At the DFT (LDA) level, V4MoSi3 [I4/mcm, No. 140] shows a unit cell volume (32 atoms) of 410.9 Å³.
At the r²SCAN+rVV10 level, La3MgBi5 [P63/mcm] shows a unit-cell volume (Z = 2) of 544.3 Å³.
At the DFT-r2SCAN level, AuPtY2 [Fm-3m, No. 225] shows a cell volume V (Z = 4) of 352.7 Å³ and a volume per atom of 22.04 Å³.
According to rigid-ion Morse (force field), ZrSiO4 [F-43m] has a unit cell volume of 585.0 Å³ and a number of atoms in the cell of 24.